| compound | space group | theory | remark | result |
|---|---|---|---|---|
| O6 Tb1 Y3 | Ia-3, No. 206 | hybrid DFT (HSE06) | 4f moments left out | magnetic moment 0.00 μB/formula unit |
| Ag4 O4 Se1 Te1 | P2_13, No. 198 | DFT (r2SCAN) | - | total magnetic moment per formula unit 0.00 μB |
| Ni2 Se1 Y2 | R-3m, No. 166 | HISS | other calculations of this phase find no net moment | net moment per formula unit 0.58 μB |
| L12 Pd3Fe | - | DFT-PBE | - | total spin moment 4.31 μB per formula unit |
| Cr5 Ho13 O42 Sb6 | P1, No. 1 | r2SCAN+U | 4f moments left out; the magnetic order is undecided | magnetic moment 15.00 μB/formula unit |
| LaN2 | P42/mnm | DFT-PBE | - | magnetic moment 0.00 μB per formula unit |
| MnS | I-4m2 | SCAN | - | magnetic moment 0.00 μB/formula unit |
| Be1 Te4 Zn3 | P6_3mc, No. 186 | r2SCAN+rVV10 | - | magnetic moment 0.00 μB/formula unit |